{"formula": "Al1 O4 Ti2", "sg": "Fd3̄m, No. 227", "xc": "r2SCAN", "volume of the conventional unit cell [Å³]": 575.1, "number of formula units Z": 8}
{"formula": "Sr3GaSb3", "sg": "P21/c", "xc": "r²SCAN+rVV10", "volume of the conventional unit cell (56 atoms) [Å³]": 1881, "volume per atom [Å³]": 33.59}
{"formula": "potassium difluorodioxoiodate", "sg": "Pca2₁, No. 29", "xc": "r²SCAN+rVV10", "volume of the conventional unit cell (Z = 4) [Å³]": 404.4}
{"formula": "Ge1 N2 O1 Si1", "sg": "Cm, No. 8", "xc": "SevenNet-0 (machine-learned potential)", "volume of the conventional unit cell (20 atoms) [Å³]": 261.4}
{"formula": "As3 Cs1 Mg1 Zn3", "sg": "Pmm2, No. 25", "xc": "HSE06", "volume of the conventional unit cell [Å³]": 196.3, "number of formula units Z": 1}
{"formula": "K4ZnNiSe4", "sg": "C2/m", "xc": "SevenNet-l3i5 (machine-learned potential)", "volume of the conventional unit cell [Å³]": 556.8, "number of atoms in the cell": 20}
{"formula": "NaVO2", "sg": "C2/m", "xc": "r²SCAN+rVV10", "volume of the conventional unit cell [Å³]": 81.23, "number of atoms in the cell": 8}
{"formula": "Cu1 In1 Mn2 S4", "sg": "I4̄2m, No. 121", "xc": "HSE06", "volume of the conventional unit cell [Å³]": 349.6, "number of formula units Z": 2}
{"formula": "4H-Ag", "sg": "P63/mmc", "xc": "PET-OMAD-S (machine-learned potential)", "volume of the conventional unit cell [Å³]": 66.48, "number of atoms in the cell": 4, "volume per atom [Å³]": 16.62}
{"formula": "sodium cyanate", "sg": "P2₁3, No. 198", "xc": "PBE", "volume of the conventional unit cell [Å³]": 296.8, "number of atoms in the cell": 16, "volume per atom [Å³]": 18.55}
{"formula": "zinc indate", "sg": "Pnma, No. 62", "xc": "PBEsol", "volume of the conventional unit cell [Å³]": 360.7, "number of atoms in the cell": 28, "volume per atom [Å³]": 12.88}
{"formula": "Ge1 Hf1 O8 Si2", "sg": "P1̄, No. 2", "xc": "SevenNet-0 (machine-learned potential)", "volume of the conventional unit cell (12 atoms) [Å³]": 114.2}